| formula | space group | system | functional | remark | result | lab value |
|---|---|---|---|---|---|---|
| L11 AgSbTe2 | - | - | r2SCAN+rVV10 | - | ΔHf -0.10 eV per atom | AgSbTe2 (Fm-3m): formation enthalpy = -0.115 eV/atom (298 K, EMF) |
| tetragonal Pd2VO6 | P4_2/mnm | - | r²SCAN | - | modulus of elasticity in shear 86 GPa; Young's modulus E 230 GPa | - |
| tetragonal Co2FeF6 | P4_2/mnm | - | HSE | - | calculated band gap 3.54 eV | - |
| orthorhombic BaDy2MnO5 | Pnma | - | r2SCAN+U | - | specific heat at constant volume at 298 K 0.318 J/g·K | - |
| 1L SnO on a Pt3Sn(111) electrode | - | - | r2SCAN+rVV10 with HSE06 band edges | this method failed a lab check: a barrier's change between two contacts, against spectra | electron Schottky barrier 1.52 eV; hole Schottky barrier 2.47 eV | - |
| orthorhombic Ba2CaPd3O6 | Fmmm | Pd on the Ca site (PdCa), defect formation energy minimized over growth conditions | r2SCAN with HSE06 band edges | - | defect formation energy at mid-gap 1.47 eV | - |
| tetragonal Zr2Ru5SnSi2 | P4/mbm | - | r²SCAN | - | principal EFG component Vzz at the Zr site 4.82 ×10²¹ V/m²; asymmetry parameter η of the Zr EFG tensor 0.91; size of the Zr NMR quadrupolar coupling CQ 20.5 MHz; highest NQR transition frequency for Zr 5.51 MHz; principal EFG component Vzz at the Sn site 10.2 ×10²¹ V/m²; asymmetry parameter η of the Sn EFG tensor 0.00 | - |
| monoclinic RhSBr | C2/m | - | r2SCAN+rVV10 | - | electron effective mass parallel to the layers 0.36 m₀; electron density-of-states effective mass 0.64 m₀; conduction-band effective DOS at 300 K 1.3e+19 cm^-3; CB1–CB2 separation 0.70 eV; hole eff. mass 1.6 m₀; in-plane mh* 1.6 m₀ | - |
| cubic Nb3Al2N | P4_132 | - | r²SCAN | - | pressure shift rate of the highest-frequency vibrational mode 5.2 cm-1/GPa; Grueneisen coefficient of the highest-lying vibrational mode 1.79; lowest mode Grüneisen constant from 50 cm-1 upwards 1.2; bulk modulus B 207 GPa | - |
| (001) tetragonal NdRh2B2C surface | I4/mmm | outermost layer B, subsurface 2 Rh | r²SCAN | - | electron work function 5.57 eV | - |
| monoclinic BaMg2Sb2 | C2/c | neutral O interstitial (O_i), calculated in a cell of 40 atoms | revTPSS | - | calculated largest energy gap near the Fermi level 0.969 eV; calculated energy separation between the highest filled and lowest empty states 0.969 eV | - |
| trigonal Ba3MnRu2O9 | P-3m1 | - | r2SCAN+U | - | conduction-band effective mass 6.70 m₀ | - |
| Ca4Ni5Te3O18 | C2/c | - | r2SCAN+U | - | abs(m_spin) on Ni (SOC) 1.67 μB | - |
| orthorhombic Li3Ni4Cu | Pmna | - | r2SCAN with spin-orbit coupling in second variation | - | orbital contribution μL to the moment of the most magnetic atom in r²SCAN 0.039 μB | - |
| trigonal HfNbV2N4 | P3m1 | - | LDA | - | V/N 9.5 Å³/atom | - |
| scheelite-type NaCeMo2O8 | I-4 | - | r2SCAN+U | - | V/N 13.6 Å³/atom | - |
| (10-1) monoclinic GdTa3O9 surface | P2_1/m | outermost layer 2 O, subsurface Gd and O, from the bulk band edges | HSE | - | surface ionisation energy 7.05 eV | - |
| rhombohedral RbAuH2 | R-3m | - | r²SCAN | - | hole effective mass (harmonic mean over directions) 0.974 m₀ | - |
| CsAu2UI8 | C2/m | - | r2SCAN+rVV10 | - | energy above hull (E_hull) 58 meV per atom; cohesive energy 2.90 eV per atom; mass per unit volume 5.82 g cm⁻³; ΔHf (incl. SOC) -0.724 eV per atom | - |
| LiF3 | R-3m | - | r²SCAN | - | energy above hull (E_hull) 102 meV per atom; cohesive energy 2.56 eV per atom; mass per unit volume 2.46 g cm⁻³ | - |
| orthorhombic BaAl2S2Se2 | Cccm | - | GGA-PBEsol | - | V/N 26.5 Å³/atom | - |
| AgInGeS4 | I-4 | (114) surface | r²SCAN | - | surface energy per unit area 0.57 J/m² | - |
| orthorhombic BaGa2Se2S2 | Cccm | - | r2SCAN+rVV10 | - | root-mean-square displacement of Ba along one axis at 298 K 0.121 Å; root-mean-square displacement of Ga along one axis at 298 K 0.108 Å; root-mean-square displacement of Se along one axis at 298 K 0.109 Å; root-mean-square displacement of S along one axis at 298 K 0.113 Å | - |
| orthorhombic CsCuS4 | P2_12_12_1 | - | r2SCAN+rVV10 and r2SCAN | - | max. longitudinal piezo coefficient e 0.07 C m⁻²; largest longitudinal piezoelectric charge coefficient 3.7 pC/N; maximum shear piezoelectric response d_shear 11.8 pC/N; magnitude of dh 0.0 pC/N; maximum longitudinal g coefficient 60.2 mV m/N; (k_t²)_max 0.3 % | - |